Compound	Space group	Method	Energy above the convex hull [meV/atom]	Atomisation energy per atom [eV atom⁻¹]	Density of states at the Fermi energy [per eV per atom]	Unrenormalised electronic heat capacity coefficient [mJ/(mol K²)]	Crystal density [g/cm3]
GaCu14Mg	No. 38	r²SCAN	53	3.70	0.32	12.2	8.51
CoNi14Cu	Amm2	r²SCAN	37	4.58	1.14	42.9	9.23